## Sc2Se3 in Fddd
r2SCAN+rVV10 results
conventional cell volume (80 atoms): 1906 Å³
volume per atom: 23.83 Å³

## VNbO4 in Cmmm, #65
PBE results
conventional cell volume (12 atoms): 133.8 Å³

## Cs4SnS4 in P-43n, #218
r2SCAN+rVV10 results
conventional cell volume (Z = 8): 2724 Å³

## Ti4GeC3 in R-3m, #166
r2SCAN results
conventional cell volume (hexagonal axes): 283.0 Å³
number of atoms in the cell: 24

## In2GaAl2N5 in Cm, #8
PBEsol results
conventional cell volume: 248.9 Å³
number of atoms in the cell: 20

## GeSi2C2Sn in I-4m2, #119
HISS results
conventional cell volume: 181.2 Å³
number of atoms in the cell: 12
volume per atom: 15.10 Å³

## Pb2Te5 in C2/m, #12
WC results
remark: doubtful: it relaxed to a cell whose proportions differ from the given one's by over 8%
conventional cell volume: 458.8 Å³
number of atoms in the cell: 14

## rock-salt ZrN in Fm-3m
SevenNet-0 (machine-learned potential) results
conventional cell volume (Z = 4): 98.34 Å³
volume per atom: 12.29 Å³

## CoAl5 in P4/mmm
rMS-RPBEl results
conventional cell volume: 89.33 Å³
number of atoms in the cell: 6

## Ta3Hg in Pm-3n, #223
OFR2 results
conventional cell volume: 144.5 Å³
number of atoms in the cell: 8

## La2TiVO6 in P21/c
r2SCAN+U results
conventional cell volume (Z = 2): 248.6 Å³

## RuCo2NiSi8 in P4/mmm, #123
r2SCAN results
conventional cell volume: 158.3 Å³
number of atoms in the cell: 12
volume per atom: 13.19 Å³

## Sr2ZrNbO6 in I4/m
PBEsol results
conventional cell volume: 266.0 Å³
number of formula units Z: 2
volume per atom: 13.30 Å³

## Sr2MgAl7 in P-4m2, #115
HSE06 results
conventional cell volume: 228.0 Å³
number of atoms in the cell: 10

## BaBi2HfO6 in R3
AM05 results
conventional cell volume (hexagonal axes): 492.8 Å³
number of formula units Z: 3

## MnFe in Pmmn, #59
HSE06 results
conventional cell volume (4 atoms): 39.32 Å³

## Ba2Mg4InSn3 in P-4m2
r2SCAN results
conventional cell volume (10 atoms): 292.4 Å³
volume per atom: 29.24 Å³

## Sr2HoSbO6 in P21/c, #14
r2SCAN results
conventional cell volume: 279.2 Å³
number of atoms in the cell: 20
volume per atom: 13.96 Å³

## antifluorite Mg2C
AM05 results
conventional cell volume: 159.9 Å³
number of atoms in the cell: 12
volume per atom: 13.33 Å³

## Ba3HfO5 in I4/mcm
PBE+U results
conventional cell volume (36 atoms): 691.0 Å³
volume per atom: 19.19 Å³

## Zn3PAt3 in Pm, #6
r2SCAN+rVV10 results
conventional cell volume (7 atoms): 217.1 Å³

## LaCdIn5 in P4/mmm
r2SCAN+SOC results
conventional cell volume: 189.7 Å³
number of atoms in the cell: 7
volume per atom: 27.10 Å³

## NaLiGa2Te4 in Amm2
HSEsol results
conventional cell volume: 473.3 Å³
number of formula units Z: 2

## TiHfCN in R3m, #160
PET-OMAD-S (machine-learned potential) results
conventional cell volume (hexagonal axes, 12 atoms): 128.8 Å³

## Ti2SiGe in P-6m2
LDA results
conventional cell volume: 66.07 Å³
number of atoms in the cell: 4
volume per atom: 16.52 Å³

## InAlAsBi in Pmm2, #25
PBEsol+D3 results
conventional cell volume (Z = 1): 118.9 Å³

## TiVO4 in I-4m2, #119
CHGNet 0.3.0 (machine-learned potential) results
conventional cell volume (Z = 2): 139.8 Å³

## Zn4Ta2O9 in P-3c1, #165
r2SCAN results
conventional cell volume: 327.9 Å³
number of atoms in the cell: 30

## Ti2Pd2In in P4/mbm, #127
r2SCAN results
conventional cell volume: 169.4 Å³
number of formula units Z: 2
volume per atom: 16.94 Å³

## YScN2 in I41/amd
r2SCAN+D3(BJ)-ATM results
conventional cell volume (Z = 4): 207.6 Å³
volume per atom: 12.97 Å³

## SnS2 in I-42d, #122
MS0 results
conventional cell volume (12 atoms): 354.8 Å³

## ScMoSbO6 in Cmmm, #65
r2SCAN+rVV10 results
conventional cell volume: 418.7 Å³
number of atoms in the cell: 36